Computed values

Ba2ZrTiO6 (barium zirconium titanium oxide) [Fm-3m, #225]
functional: LDA+U+SOC
unit-cell volume: 528.2 Å³
number of formula units Z: 4

KCo4P3 (potassium cobalt phosphide) [P4/mmm, #123]
functional: r2SCAN
unit-cell volume: 119.8 Å³
number of formula units Z: 1

demicheleite-(Br) (bismuth sulfobromide)
functional: BLYP
remark: it relaxed far from the starting structure
unit-cell volume: 501.7 Å³
number of formula units Z: 4

C22H22CoN4O6 [P-1, #2]
functional: r2SCAN+rVV10
unit-cell volume: 540.1 Å³
number of formula units Z: 1

KBiTi2O6 (potassium bismuth titanium oxide) [Fm-3m, #225]
functional: PBE
unit-cell volume (Z = 4): 483.5 Å³

Hg4 Se2 Te3 Zn1 [R3m, #160]
functional: BEEF-vdW
unit-cell volume (hexagonal axes): 1023 Å³
number of formula units Z: 3
volume per atom: 34.09 Å³

TaNbCo6 [P4/mmm]
functional: LDA
unit-cell volume: 90.08 Å³
number of formula units Z: 1

CuB2O4 [I-42d]
functional: r2SCAN
unit-cell volume: 741.7 Å³
number of atoms in the cell: 84

ordered Sn0.5Ge0.25Si0.25 [P-4m2, #115]
functional: PBEsol
unit-cell volume (4 atoms): 110.8 Å³

Ca2ZrPt7P3 (calcium zirconium platinum phosphide) [I-4m2, #119]
functional: SevenNet-l3i5 (machine-learned potential)
unit-cell volume: 457.8 Å³
number of atoms in the cell: 26
volume per atom: 17.61 Å³

AgC4N3 (silver tricyanomethanide) [Ima2, #46]
functional: r2SCAN+rVV10
unit-cell volume (32 atoms): 474.9 Å³
volume per atom: 14.84 Å³

hcp rhodium [P6_3/mmc, #194]
functional: PBEsol
unit-cell volume: 27.08 Å³
number of atoms in the cell: 2
volume per atom: 13.54 Å³

WPtSe2Te2 [P3m1]
functional: rev-vdW-DF2
unit-cell volume: 144.9 Å³
number of formula units Z: 1
volume per atom: 24.15 Å³

Ba2LaNbO6 [C2/m]
functional: PBEsol
unit-cell volume (Z = 2): 316.0 Å³

Ta4Pt5Zn [P4/mmm]
functional: r2SCAN
unit-cell volume: 157.6 Å³
number of formula units Z: 1

Cs1 I2 Tb1 Te1 [Pnma, #62]
functional: r2SCAN+rVV10
unit-cell volume: 830.4 Å³
number of formula units Z: 4
volume per atom: 41.52 Å³

Cl1 H2 P1 [P2_1, #4]
functional: r2SCAN+D4
unit-cell volume (8 atoms): 135.9 Å³
volume per atom: 16.99 Å³

YbIrF7 (ytterbium iridium fluoride) [P2_1, #4]
functional: r2SCAN
unit-cell volume: 250.4 Å³
number of formula units Z: 2
volume per atom: 13.91 Å³

Bi9Sn8Te9 (bismuth tin telluride) [C2/m, #12]
functional: r2SCAN+rVV10
unit-cell volume: 1722 Å³
number of formula units Z: 2
volume per atom: 33.12 Å³

Al3 Cu1 Ga1 In1 O8 [R3m, #160]
functional: PET-MAD-S 1.6 (machine-learned potential)
unit-cell volume (hexagonal axes, 42 atoms): 426.0 Å³

Co3AgAl4 [Im-3m]
functional: MS-B86bl
remark: doubtful
unit-cell volume (Z = 2): 204.2 Å³
volume per atom: 12.76 Å³

YAu5 [F-43m]
functional: r2SCAN
unit-cell volume: 466.9 Å³
number of formula units Z: 4
volume per atom: 19.45 Å³

AgMnCdAlO4 [I-4]
functional: PBEsol
unit-cell volume: 213.6 Å³
number of formula units Z: 2

Zr2TiN3 (zirconium titanium nitride) [P-3m1, #164]
functional: PBE
unit-cell volume: 67.86 Å³
number of atoms in the cell: 6
volume per atom: 11.31 Å³